First-principles data

compound & symmetry & theory & result \\
\hline
CuTi$_5$Sb$_3$ & P6$_3$/mcm & DFT (r2SCAN) & pressure coefficient of the highest-frequency mode 4.8 cm-1/GPa; Gruneisen parameter of the highest phonon mode 2.01; minimum mode Grüneisen parameter for frequencies at or above 50 cm-1 0.9; K 128 GPa \\
ZrMgN$_2$ & R$\bar{3}$m & DFT (r2SCAN) & pressure coefficient of the highest-frequency mode 3.4 cm-1/GPa; Gruneisen parameter of the highest phonon mode 1.00; minimum mode Grüneisen parameter for frequencies at or above 50 cm-1 0.77; K 188 GPa \\
InBiS$_2$ & C2/m & r2SCAN+rVV10 & pressure coefficient of the highest-frequency mode 8.1 cm-1/GPa; Gruneisen parameter of the highest phonon mode 1.12; K 45 GPa \\
Ti4Ni2O & Fd-3m & DFT (r2SCAN) & pressure coefficient of the highest-frequency mode 6.9 cm-1/GPa; Gruneisen parameter of the highest phonon mode 2.44; K 170 GPa \\
Nb$_3$Si$_2$ & P4/mbm & DFT (r2SCAN) & pressure coefficient of the highest-frequency mode 3.7 cm-1/GPa; Gruneisen parameter of the highest phonon mode 1.60; minimum mode Grüneisen parameter for frequencies at or above 50 cm-1 1.2; K 202 GPa \\
VYO$_3$ & Pnma & r2SCAN+U & pressure coefficient of the highest-frequency mode 5.1 cm-1/GPa; Gruneisen parameter of the highest phonon mode 1.53; minimum mode Grüneisen parameter for frequencies at or above 50 cm-1 0.67; K 197 GPa \\